{"compound": "TiZnNi6", "space_group": "Cmmm", "method": "DFT-PBEsol", "unit cell volume [Å³]": 178.0, "number of formula units Z": 2}
{"compound": "Au-Zn-Mg compound Au8Zn2Mg", "space_group": "C2/m", "method": "DFT-HSE06", "unit-cell volume [Å³]": 372.7, "number of atoms in the cell": 22}
{"compound": "Fe2Co4AlAs (iron cobalt aluminum arsenide)", "space_group": "P4/mmm", "method": "DFT-r2SCAN", "unit cell volume [Å³]": 93.04, "number of atoms in the cell": 8, "volume per atom [Å³]": 11.63}
{"compound": "Zn4PbS3Se2", "space_group": "I4mm", "method": "DFT-PBEsol", "cell volume V (Z = 2) [Å³]": 402.9}
{"compound": "Co-Ni-Rh compound Co4NiRh", "space_group": "P-1", "method": "DFT-r2SCAN", "unit cell volume (Z = 2) [Å³]": 136.6, "volume per atom [Å³]": 11.38}
{"compound": "LaRu2Sb2 (lanthanum ruthenium antimonide)", "space_group": "Fmmm", "method": "DFT-PBEsol", "remark": "doubtful: it relaxed to a cell whose proportions differ from the given one's by over 8%", "unit cell volume [Å³]": 429.7, "number of formula units Z": 4}
{"compound": "ThLa", "space_group": "Pm-3m", "method": "DFT-PBEsol", "cell volume (2 atoms) [Å³]": 63.62}
{"compound": "rock-salt magnesium sulphide", "method": "DFT-PBEsol", "cell volume (8 atoms) [Å³]": 142.8}
{"compound": "Li3RbGeO4", "space_group": "P-1", "method": "DFT-r2SCAN", "cell volume V (Z = 2) [Å³]": 210.8}
{"compound": "Ba3Sr9Bi4Br12 (barium strontium bismuth bromide)", "space_group": "R-3m", "method": "DFT-HSE06", "volume of the unit cell (hexagonal axes) [Å³]": 3420, "number of formula units Z": 3}
{"compound": "Zr-Rh compound ZrRh2", "space_group": "Pnma", "method": "DFT-r2SCAN", "volume of the conventional unit cell [Å³]": 193.0, "number of atoms in the cell": 12}
{"compound": "In3NPAs", "space_group": "P3m1", "method": "PET-OMAD-S (machine-learned potential)", "unit cell volume (6 atoms) [Å³]": 136.5}
{"compound": "ZrSiO4 (zirconium orthosilicate)", "space_group": "P21/m", "method": "DFT-PBEsol", "unit cell volume [Å³]": 128.7, "number of formula units Z": 2, "volume per atom [Å³]": 10.73}
{"compound": "La2GaAlBr2", "space_group": "P3m1", "method": "r²SCAN+rVV10", "unit-cell volume (6 atoms) [Å³]": 177.7, "volume per atom [Å³]": 29.61}
{"compound": "Zr3MoN5 (zirconium molybdenum nitride)", "space_group": "C2/m", "method": "DFT-r2SCAN", "unit cell volume [Å³]": 419.4, "number of atoms in the cell": 36}
{"compound": "Ta-Nb-V-Mo compound TaNb2V2Mo", "space_group": "Cmmm", "method": "DFT-HSE06", "unit cell volume [Å³]": 191.0, "number of formula units Z": 2}
{"compound": "GaInPAs", "space_group": "Pmn21", "method": "RPBE", "volume of the conventional unit cell [Å³]": 206.5, "number of formula units Z": 2, "volume per atom [Å³]": 25.82}
{"compound": "Sn2RbIF4", "space_group": "C2/m", "method": "DFT-HSE06", "unit-cell volume [Å³]": 400.0, "number of formula units Z": 2, "volume per atom [Å³]": 25.00}
{"compound": "AuNiS2 (gold nickel sulfide)", "space_group": "P63/mmc", "method": "PET-OMat-S (machine-learned potential)", "cell volume V (Z = 2) [Å³]": 142.0}
{"compound": "Pd", "space_group": "Fm-3m", "method": "GFN1-xTB (tight binding)", "unit cell volume (4 atoms) [Å³]": 63.27}
{"compound": "Mn-Ni compound MnNi3", "space_group": "P4/mmm", "method": "MEAM (force field)", "cell volume [Å³]": 45.20, "number of formula units Z": 1}
{"compound": "CsPdH4 (cesium palladium hydride)", "space_group": "Cmcm", "method": "r²SCAN+rVV10", "unit cell volume (Z = 4) [Å³]": 388.8, "volume per atom [Å³]": 16.20}
{"compound": "MgVPO2F8", "space_group": "Cm", "method": "HSE06+D3(BJ)", "cell volume V (Z = 2) [Å³]": 355.5, "volume per atom [Å³]": 13.67}
{"compound": "Ag2BaSiTe2S2", "space_group": "C2", "method": "r²SCAN+rVV10", "volume of the conventional unit cell (16 atoms) [Å³]": 434.7}